{"compound": "ErAs on Cd2SeTe(110)", "method": "r²SCAN with HSE06 band edges", "remark": "this method failed a lab check: a barrier's change between two contacts on one III–V crystal; this method failed a lab check: a barrier's change between two nitrides or other such compounds on Si or Ge; 4f levels left out", "Schottky barrier height for electrons [eV]": -0.522, "Schottky barrier height for holes [eV]": 1.62}
{"compound": "HfIr3 (111)/BaAgSb (0001) interface", "method": "r²SCAN+rVV10 with HSE06 band edges", "remark": "this method failed a lab check: a barrier's change between two metals on one substrate", "Schottky barrier height for electrons [eV]": 0.822, "Schottky barrier height for holes [eV]": -0.467}
{"compound": "Al (100)/Y2O3 (110) interface", "method": "r²SCAN+rVV10 with HSE06 band edges", "remark": "this method failed a lab check: a barrier's change between two metals on one substrate", "Schottky barrier height for electrons [eV]": 1.37, "Schottky barrier height for holes [eV]": 4.31}
{"compound": "Sb(0001) on BaO(001) (rock salt structure)", "method": "r²SCAN+rVV10 with HSE06 band edges", "Schottky barrier height for electrons [eV]": 2.19}
{"compound": "Pt (111)/As2Te3 (100) interface", "method": "r²SCAN+rVV10 with HSE06 band edges", "remark": "this method failed a lab check: a barrier's change between two metals on one substrate", "Schottky barrier height for electrons [eV]": 0.295, "Schottky barrier height for holes [eV]": 0.371}
{"compound": "InP channel with an amorphous Al0.8Sc0.2O1.5 dielectric", "method": "r²SCAN with hybrid band edges", "remark": "a learned potential made the glass; this method failed its lab check", "conduction-band edge of Al0.8Sc0.2O1.5 above that of InP [eV]": 2.96, "valence-band edge of InP above that of Al0.8Sc0.2O1.5 [eV]": 2.693}
{"compound": "Re (0001)/BaO-terminated BaZrO3 (001)", "method": "r²SCAN+rVV10 with HSE06 band edges", "remark": "the interface didn't stay intact", "Schottky barrier height for electrons [eV]": 1.41}
{"compound": "InGaAs2 (001)/TiCu interface", "method": "r²SCAN with HSE06 band edges", "remark": "this method failed its lab check", "Schottky barrier height for electrons [eV]": -0.17, "Schottky barrier height for holes [eV]": 0.69}